According to r2SCAN + SOC, Cu(C4H4N2)(SCN) (P21) has a undoped Seebeck coefficient (900 K) of 805 μV/K. According to HSE06 + SOC, Al1 Cu1 Ge1 Se4 (I-4) has a undoped Seebeck coefficient (a, 900 K) of -367 μV/K and a undoped Seebeck coefficient (c, 900 K) of -435 μV/K. According to r2SCAN + SOC, As2 Hg1 (P-3m1) (remark: The undoped crystal's own electrons and holes change the coefficient by 10 μV/K or more up to 10¹⁸ per cm³ at 300 K, up to 10¹⁹ at 600 K and up to 10²⁰ at 900 K, and the second set's often at heavier doping and lower temperature too. Those values, of which some even have their sign reversed, hang on the gap, and on giving electrons and holes the same relaxation time. r2SCAN usually makes a gap too narrow. HSE06 gives these bands a gap of 0.26 eV) has a undoped Seebeck coefficient (300 K) of -54 μV/K, a undoped Seebeck coefficient (600 K) of -68 μV/K and a undoped Seebeck coefficient (900 K) of -78 μV/K. According to r2SCAN + SOC, rucklidgeite (PbBi2Te4) (remark: The undoped crystal's own electrons and holes change the coefficient by 10 μV/K or more up to 10¹⁹ per cm³ at 300 K, up to 10²⁰ at 600 K and up to 10²⁰ at 900 K, and the second set's often at heavier doping and lower temperature too. Those values hang on the gap, and on giving electrons and holes the same relaxation time. r2SCAN usually makes a gap too narrow. HSE06 gives these bands a gap of 0.11 eV) has a undoped Seebeck coefficient (300 K) of 12 μV/K, a undoped Seebeck coefficient (600 K) of 51 μV/K and a undoped Seebeck coefficient (900 K) of 44 μV/K. According to r2SCAN + SOC, Ag2 Cd1 S4 Sn1 (Pmn21) (remark: The undoped crystal's own electrons and holes change the coefficient by 10 μV/K or more up to 10¹⁹ per cm³ at 900 K, and the second set's often at heavier doping and lower temperature too. Those values hang on the gap, and on giving electrons and holes the same relaxation time. r2SCAN usually makes a gap too narrow. HSE06 gives these bands a gap of 1.41 eV) has a undoped Seebeck coefficient (a, 600 K) of -293 μV/K, a undoped Seebeck coefficient (a, 900 K) of -214 μV/K, a undoped Seebeck coefficient (b, 600 K) of -606 μV/K, a undoped Seebeck coefficient (b, 900 K) of -417 μV/K, a undoped Seebeck coefficient (c, 600 K) of -565 μV/K and a undoped Seebeck coefficient (c, 900 K) of -379 μV/K. At the r2SCAN + SOC level, WC-type niobium mononitride (remark: The undoped crystal's own electrons and holes change the coefficient by 10 μV/K or more up to 10²⁰ per cm³ at 300 K, up to 10²¹ at 600 K and up to 10²¹ at 900 K, and the second set's often at heavier doping and lower temperature too. Those values hang on the overlap, and on giving electrons and holes the same relaxation time. r2SCAN can close a real gap. HSE06 gives these bands no gap) shows a undoped Seebeck coefficient (300 K) of 29 μV/K, a undoped Seebeck coefficient (600 K) of 49 μV/K and a undoped Seebeck coefficient (900 K) of 61 μV/K. At the HSE06 + SOC level, Bi1 S1 Sb1 Te2 (R3m) shows a undoped Seebeck coefficient (300 K) of -33 μV/K and a undoped Seebeck coefficient (600 K) of -40 μV/K. According to r2SCAN + SOC, C8H16Au2N8Zn (C2/m) has a undoped Seebeck coefficient (second, 900 K) of -1049 μV/K and a undoped Seebeck coefficient (third, 900 K) of -424 μV/K. According to r2SCAN + SOC, CaIn2As2 (R-3m) (remark: The undoped crystal's own electrons and holes change the coefficient by 10 μV/K or more up to 10¹⁸ per cm³ at 600 K and up to 10¹⁹ at 900 K, and the second set's often at heavier doping and lower temperature too. Those values hang on the gap, and on giving electrons and holes the same relaxation time. r2SCAN usually makes a gap too narrow. HSE06 gives these bands a gap of 0.44 eV) has a undoped Seebeck coefficient (a, 300 K) of -452 μV/K, a undoped Seebeck coefficient (a, 600 K) of -270 μV/K, a undoped Seebeck coefficient (a, 900 K) of -200 μV/K and a undoped Seebeck coefficient (c, 900 K) of 86 μV/K. According to HSE06 + SOC, Al3 B2 Ru4 (P4/mmm) has a undoped Seebeck coefficient (300 K) of -1 μV/K, a undoped Seebeck coefficient (600 K) of 0 μV/K and a undoped Seebeck coefficient (900 K) of 2 μV/K. According to r2SCAN + SOC, Bi1 In1 S2 (R-3m) (remark: The undoped crystal's own electrons and holes change the coefficient by 10 μV/K or more up to 10²¹ per cm³ at 300 K, up to 10²¹ at 600 K and up to 10²¹ at 900 K, and the second set's often at heavier doping and lower temperature too. Those values, of which some even have their sign reversed, hang on the overlap, and on giving electrons and holes the same relaxation time. r2SCAN can close a real gap. HSE06 gives these bands no gap) has a undoped Seebeck coefficient (600 K) of -3 μV/K and a undoped Seebeck coefficient (900 K) of -5 μV/K. At the r2SCAN + SOC level, Bi1 Li1 Yb1 (Pnma) (remark: The undoped crystal's own electrons and holes change the coefficient by 10 μV/K or more up to 10²¹ per cm³ at 300 K, up to 10²¹ at 600 K and up to 10²¹ at 900 K, and the second set's often at heavier doping and lower temperature too. Those values, of which some even have their sign reversed, hang on the overlap, and on giving electrons and holes the same relaxation time. r2SCAN can close a real gap; The holes are so heavy that they may hop rather than move in bands, which the calculation assumes) shows a undoped Seebeck coefficient (a, 300 K) of -60 μV/K, a undoped Seebeck coefficient (a, 600 K) of -71 μV/K, a undoped Seebeck coefficient (a, 900 K) of -75 μV/K, a undoped Seebeck coefficient (b, 300 K) of -83 μV/K, a undoped Seebeck coefficient (b, 600 K) of -80 μV/K and a undoped Seebeck coefficient (b, 900 K) of -73 μV/K. At the HSE06 + SOC level, Al1 As2 Na3 (Ibam) shows a undoped Seebeck coefficient (900 K) of -702 μV/K. According to HSE06 + SOC, As1 Bi3 Te6 (R3m) has a undoped Seebeck coefficient (300 K) of 16 μV/K. According to r2SCAN + SOC, marcasite FeS2 (Pnnm) (remark: The undoped crystal's own electrons and holes change the coefficient by 10 μV/K or more up to 10¹⁸ per cm³ at 900 K, and the second set's often at heavier doping and lower temperature too. Those values hang on the gap, and on giving electrons and holes the same relaxation time. r2SCAN usually makes a gap too narrow. HSE06 gives these bands a gap of 2.23 eV) has a undoped Seebeck coefficient (a, 900 K) of -174 μV/K, a undoped Seebeck coefficient (b, 600 K) of -226 μV/K, a undoped Seebeck coefficient (b, 900 K) of -242 μV/K, a undoped Seebeck coefficient (c, 600 K) of -235 μV/K and a undoped Seebeck coefficient (c, 900 K) of -171 μV/K. At the HSE06 + SOC level, Bi3 Cu1 S5 (C2/m) shows a undoped Seebeck coefficient (best conducting, 300 K) of -246 μV/K, a undoped Seebeck coefficient (best conducting, 600 K) of -131 μV/K, a undoped Seebeck coefficient (best conducting, 900 K) of -104 μV/K, a undoped Seebeck coefficient (second, 300 K) of 156 μV/K, a undoped Seebeck coefficient (second, 600 K) of 107 μV/K and a undoped Seebeck coefficient (second, 900 K) of 96 μV/K. According to HSE06 + SOC, ordered Hg0.5Cd0.5S (Pmn21) has a undoped Seebeck coefficient (a, 900 K) of -496 μV/K, a undoped Seebeck coefficient (b, 900 K) of -550 μV/K and a undoped Seebeck coefficient (c, 900 K) of -541 μV/K. According to r2SCAN + SOC, La1 P1 S1 (Pnma) (remark: The undoped crystal's own electrons and holes change the coefficient by 10 μV/K or more up to 10¹⁹ per cm³ at 600 K and up to 10²⁰ at 900 K, and the second set's often at heavier doping and lower temperature too. Those values, of which some even have their sign reversed, hang on the gap, and on giving electrons and holes the same relaxation time. r2SCAN usually makes a gap too narrow. HSE06 gives these bands a gap of 0.73 eV) has a undoped Seebeck coefficient (c, 300 K) of -803 μV/K, a undoped Seebeck coefficient (c, 600 K) of -439 μV/K and a undoped Seebeck coefficient (c, 900 K) of -319 μV/K. At the r2SCAN + SOC level, In4SnS8 (stannum indium sulfide) (R3m) (remark: The undoped crystal's own electrons and holes change the coefficient by 10 μV/K or more up to 10¹⁸ per cm³ at 600 K and up to 10¹⁹ at 900 K, and the second set's often at heavier doping and lower temperature too. Those values, of which some even have their sign reversed, hang on the gap, and on giving electrons and holes the same relaxation time. r2SCAN usually makes a gap too narrow. HSE06 gives these bands a gap of 1.26 eV) shows a undoped Seebeck coefficient (a, 600 K) of -537 μV/K, a undoped Seebeck coefficient (a, 900 K) of -350 μV/K, a undoped Seebeck coefficient (c, 600 K) of -458 μV/K and a undoped Seebeck coefficient (c, 900 K) of -308 μV/K. At the r2SCAN + SOC level, Ga3AsTeSe2 (Cm) (remark: The undoped crystal's own electrons and holes change the coefficient by 10 μV/K or more up to 10¹⁸ per cm³ at 600 K and up to 10¹⁹ at 900 K, and the second set's often at heavier doping and lower temperature too. Those values, of which some even have their sign reversed, hang on the gap, and on giving electrons and holes the same relaxation time. r2SCAN usually makes a gap too narrow. HSE06 gives these bands a gap of 0.85 eV) shows a undoped Seebeck coefficient (300 K) of -377 μV/K, a undoped Seebeck coefficient (600 K) of -214 μV/K and a undoped Seebeck coefficient (900 K) of -164 μV/K. According to HSE06 + SOC, Ag1 Ga5 Te8 (C2) has a undoped Seebeck coefficient (best conducting, 600 K) of -328 μV/K, a undoped Seebeck coefficient (best conducting, 900 K) of -257 μV/K, a undoped Seebeck coefficient (second, 300 K) of -407 μV/K, a undoped Seebeck coefficient (second, 600 K) of -225 μV/K and a undoped Seebeck coefficient (second, 900 K) of -164 μV/K. According to HSE06 + SOC, In1 Sb1 Se1 Sn1 (R3m) has a undoped Seebeck coefficient (300 K) of 27 μV/K, a undoped Seebeck coefficient (600 K) of 25 μV/K and a undoped Seebeck coefficient (900 K) of 20 μV/K. According to HSE06 + SOC, Ag2 Ga1 In1 Se2 Te2 (C2) has a undoped Seebeck coefficient (best conducting, 600 K) of -598 μV/K, a undoped Seebeck coefficient (best conducting, 900 K) of -406 μV/K, a undoped Seebeck coefficient (second, 600 K) of -620 μV/K, a undoped Seebeck coefficient (second, 900 K) of -418 μV/K, a undoped Seebeck coefficient (third, 600 K) of -609 μV/K and a undoped Seebeck coefficient (third, 900 K) of -401 μV/K. According to r2SCAN + SOC, orthorhombic TiNiSi (remark: The undoped crystal's own electrons and holes change the coefficient by 10 μV/K or more up to 10²¹ per cm³ at 300 K, up to 10²¹ at 600 K and up to 10²¹ at 900 K, and the second set's often at heavier doping and lower temperature too. Those values, of which some even have their sign reversed, hang on the overlap, and on giving electrons and holes the same relaxation time. HSE06 gives these bands no gap) has a undoped Seebeck coefficient (300 K) of -26 μV/K, a undoped Seebeck coefficient (600 K) of -30 μV/K and a undoped Seebeck coefficient (900 K) of -32 μV/K. At the HSE06 + SOC level, Ag2 Ba1 S1 Se3 Ti1 (P1) shows a undoped Seebeck coefficient (900 K) of 521 μV/K. At the r2SCAN + SOC level, OsAl2 (I4/mmm) (remark: The undoped crystal's own electrons and holes change the coefficient by 10 μV/K or more up to 10¹⁸ per cm³ at 600 K and up to 10¹⁹ at 900 K, and the second set's often at heavier doping and lower temperature too. Those values hang on the gap, and on giving electrons and holes the same relaxation time. HSE06 gives these bands a gap of 1.05 eV) shows a undoped Seebeck coefficient (a, 300 K) of 260 μV/K, a undoped Seebeck coefficient (a, 600 K) of 148 μV/K, a undoped Seebeck coefficient (a, 900 K) of 119 μV/K, a undoped Seebeck coefficient (c, 300 K) of 591 μV/K, a undoped Seebeck coefficient (c, 600 K) of 309 μV/K and a undoped Seebeck coefficient (c, 900 K) of 211 μV/K. According to r2SCAN + SOC, BaSnO2 (P21/c) has a undoped Seebeck coefficient (best conducting, 900 K) of -308 μV/K, a undoped Seebeck coefficient (second, 900 K) of -923 μV/K and a undoped Seebeck coefficient (third, 900 K) of 786 μV/K. At the r2SCAN + SOC level, Ga2 In1 Sb3 (Cc) (remark: The undoped crystal's own electrons and holes change the coefficient by 10 μV/K or more up to 10¹⁸ per cm³ at 300 K, up to 10¹⁹ at 600 K and up to 10¹⁹ at 900 K, and the second set's often at heavier doping and lower temperature too. Those values, of which some even have their sign reversed, hang on the gap, and on giving electrons and holes the same relaxation time. r2SCAN usually makes a gap too narrow. HSE06 gives these bands a gap of 0.40 eV) shows a undoped Seebeck coefficient (third, 300 K) of -162 μV/K, a undoped Seebeck coefficient (third, 600 K) of -116 μV/K and a undoped Seebeck coefficient (third, 900 K) of -142 μV/K. At the r2SCAN + SOC level, Ag1 In1 Te3 Zn1 (Cm) (remark: The undoped crystal's own electrons and holes change the coefficient by 10 μV/K or more up to 10¹⁸ per cm³ at 600 K and up to 10¹⁹ at 900 K, and the second set's often at heavier doping and lower temperature too. Those values hang on the gap, and on giving electrons and holes the same relaxation time. r2SCAN usually makes a gap too narrow. HSE06 gives these bands a gap of 0.87 eV) shows a undoped Seebeck coefficient (best conducting, 300 K) of -155 μV/K, a undoped Seebeck coefficient (best conducting, 600 K) of -79 μV/K, a undoped Seebeck coefficient (best conducting, 900 K) of -48 μV/K, a undoped Seebeck coefficient (second, 300 K) of -644 μV/K, a undoped Seebeck coefficient (second, 600 K) of -342 μV/K and a undoped Seebeck coefficient (second, 900 K) of -245 μV/K. At the r2SCAN + SOC level, paraelectric antimony sulfide iodide shows a undoped Seebeck coefficient (900 K) of -462 μV/K. At the r2SCAN + SOC level, Ta2Rh2GaSb (I-42d) (remark: The undoped crystal's own electrons and holes change the coefficient by 10 μV/K or more up to 10¹⁹ per cm³ at 900 K, and the second set's often at heavier doping and lower temperature too. Those values, of which some even have their sign reversed, hang on the gap, and on giving electrons and holes the same relaxation time. HSE06 gives these bands a gap of 1.27 eV) shows a undoped Seebeck coefficient (600 K) of -458 μV/K and a undoped Seebeck coefficient (900 K) of -380 μV/K. At the r2SCAN + SOC level, Mg1 O4 Pt1 Zn1 (Imma) shows a undoped Seebeck coefficient (a, 900 K) of -569 μV/K, a undoped Seebeck coefficient (b, 900 K) of -605 μV/K and a undoped Seebeck coefficient (c, 900 K) of -370 μV/K.